| Formula | Symmetry | Theory | Remark | Result |
|---|---|---|---|---|
| lead actinium bromide (PbAc₂Br₈) | #12 | r2SCAN+rVV10 | - | nearest neighbours (Pb–Br) 3.01 Å; nearest neighbours (Ac–Br) 3.04 Å |
| silver gold fluoride (AgAuF₆) | #148 | r²SCAN | - | mean phonon frequency (Ag) 130 cm-1; mean phonon frequency (Au) 184 cm-1; mean phonon frequency (F) 267 cm-1 |
| ordered Hg₀.₅Cd₀.₅Te | #115 | r2SCAN+rVV10 | - | specific heat at 300 K 0.172 J/(g K) |
| amorphous Hf50Zr29Y21 oxide | - | r2SCAN+rVV10 | a learned potential made the glass | harmonic heat capacity (500 K) 0.395 J/(g K); harmonic heat capacity (600 K) 0.407 J/(g K) |